DFT results

* Cu4NiMg5 (#123): r²SCAN interband contribution to ε2 at 3 eV 6.1, interband contribution to ε2 at 5 eV 3.4
* cubic ZnTe (110)/orthorhombic LaOS (201): r2SCAN+rVV10 with HSE06 band edges valence-band offset (ZnTe minus LaOS) 0.462 eV, conduction-band offset (ZnTe minus LaOS) -0.0170 eV